Simulation summary

Formula	Space group	Functional	Unit cell volume (Z = 1) [Å³]
strontium magnesium fluoride	P4/mmm, No. 123	PET-MAD-S 1.6 (machine-learned potential)	77.82